First-principles data

1. Ti6Hg2PbC3 (space group P63/mmc): r2SCAN total magnetic moment 0.00 μB/formula unit
2. InSb<sub>2</sub>Se<sub>3</sub> (space group P-1): r2SCAN+rVV10 total magnetic moment 0.00 μB/formula unit